Computed values

| Compound | Space group | Theory | Result |
|---|---|---|---|
| Tl2TcCl6 | Fm-3m | r²SCAN+rVV10 | slope of Eg versus pressure -91.5 meV/GPa; calculated bandgap volume deformation potential αV 2.25 eV; calculated dE_g^dir/d ln V 1.31 eV; fractional change in magnetic moment per fractional change in volume 0.11; bulk modulus of elasticity 24.6 GPa |
| CuPtRhS4 | Imma | r²SCAN | slope of Eg versus pressure 1.1 meV/GPa; calculated bandgap volume deformation potential αV -0.12 eV; bulk modulus of elasticity 116 GPa |
| InCrTeO6 | P-31c | r²SCAN+U | slope of Eg versus pressure 35.5 meV/GPa; calculated bandgap volume deformation potential αV -6.06 eV; calculated dE_g^dir/d ln V -6.22 eV; fractional change in magnetic moment per fractional change in volume 0.11; bulk modulus of elasticity 171 GPa |
| Tl3AsSe3 | R3m | r²SCAN+rVV10 | slope of Eg versus pressure -186 meV/GPa; calculated bandgap volume deformation potential αV 4.64 eV; calculated dE_g^dir/d ln V 4.64 eV; bulk modulus of elasticity 24.9 GPa |
| Ca2Nb2O7 | C2/m | r²SCAN | slope of Eg versus pressure 23.0 meV/GPa; calculated bandgap volume deformation potential αV -2.00 eV; calculated dE_g^dir/d ln V -1.50 eV; bulk modulus of elasticity 87.1 GPa |
| Pd3PtS4 | P4_2/m | r²SCAN | slope of Eg versus pressure 8.6 meV/GPa; calculated bandgap volume deformation potential αV -1.15 eV; calculated dE_g^dir/d ln V -1.15 eV; bulk modulus of elasticity 133 GPa |
| CsTlO2 | R-3m | r²SCAN | slope of Eg versus pressure 50.7 meV/GPa; calculated bandgap volume deformation potential αV -4.05 eV; calculated dE_g^dir/d ln V -4.39 eV; bulk modulus of elasticity 79.9 GPa |
| FeWO3F2 | Cmcm | r²SCAN+U | slope of Eg versus pressure -33.7 meV/GPa; calculated bandgap volume deformation potential αV 3.29 eV; calculated dE_g^dir/d ln V 3.29 eV; fractional change in magnetic moment per fractional change in volume 0.04; bulk modulus of elasticity 97.6 GPa |